Simulation summary

r²SCAN run on Ac2Hg5 in Cmcm finished: hyperbolic window width ΔE = 0.00 eV, C* = 3, L* value = 82, CIELAB red–green component = 1, yellowness (b*) = 3, lowest plasma energy Ep over electric-field directions = 2.70 eV